Computed values

When SrCu4Ag8 (No. 139) is calculated with r2SCAN, the plasma energy ħω_p is 5.88 eV, the rms electron group velocity at EF is 8.63 ×10⁵ m/s, the resistivity–mean free path product (ρλ) is 13.0 ×10⁻¹⁶ Ω m², the minimum plasma energy ħω_p is 5.47 eV, the largest intraband plasma frequency is 6.07 eV and the ρλ along the most favorable axis is 12.6 ×10⁻¹⁶ Ω m².

We ran r²SCAN+rVV10 on a neutral barium vacancy (V_Ba) in Ba2LaFeO6 (No. 225) (30-atom cell, from the pure elements) (remark: not the ground state; doubtful: it includes the strain energy of another functional's geometry) and found that its E_form is 9.25 eV.

When NbPtAl (No. 194) is calculated with r2SCAN, the DOS at EF with SOC is 0.65 per eV per atom and the cohesive energy Ec including the spin-orbit interaction is 5.78 eV atom⁻¹.

We ran r2SCAN on Cr4InAlC2 (No. 187) and found that its density of states at the Fermi level is 0.41 per eV per atom.

When LaScGa2 (No. 225) is calculated with r2SCAN, the Im ε_inter at ħω = 3 eV is 16 and the Im ε_inter at ħω = 5 eV is 5.2.

We ran PBEsol on ordered Mg0.5Zn0.5In (No. 166) (on the lattice of AgZnIn2) (remark: doubtful) and found that its average Fermi velocity is 11.85 10⁵ m/s.

When a substitutional cobalt impurity at the cadmium site (Co_Cd) in Ag4CdSi2S7 (No. 9) (in the growth that favours it most) is calculated with r²SCAN with HSE06 band edges (remark: further charges may be stable), the E_form at the VBM (q = +1) is 0.39 eV, the E_form at the VBM (q = 0) is 0.13 eV and the E_form at the VBM (q = -1) is 1.98 eV.

When Bi3Te2Se (No. 164) is calculated with r²SCAN+rVV10, the formation energy per atom is -0.26 eV atom⁻¹.